Calculated properties

crystal & space group & method & result \\
\hline
L12 Pt3In & Pm-3m & CHGNet 0.3.0 (machine-learned potential) & conventional cell volume 66.46 Å³; number of atoms in the cell 4; volume per atom 16.62 Å³ \\
ScAlSi$_{2}$O$_{7}$ & C2 & MACE-MPA-0 (machine-learned potential) & conventional cell volume (Z = 2) 236.7 Å³ \\
TiPtPb & F-43m & MACE-MPA-0 (machine-learned potential) & conventional cell volume 255.5 Å³; number of formula units Z 4; volume per atom 21.30 Å³ \\
RbSiH$_{2}$ & C2 & DFT-HSE06 & conventional cell volume 395.4 Å³; number of atoms in the cell 16 \\
rock-salt YSe & Fm-3m & DFT-HSE06 & conventional cell volume 188.9 Å³; number of atoms in the cell 8; volume per atom 23.62 Å³ \\
ZrTi$_{7}$Au$_{2}$Ag$_{2}$ & I4mm & DFT-PBEsol & conventional cell volume 409.2 Å³; number of formula units Z 2 \\
Li$_{3}$AgZn$_{2}$Ge$_{2}$O$_{8}$ & P$\bar{4}$ & DFT-r2SCAN & conventional cell volume (16 atoms) 186.1 Å³ \\
CsKCdO2 & C2/c & DFT-r2SCAN & conventional cell volume (Z = 4) 443.0 Å³; volume per atom 22.15 Å³ \\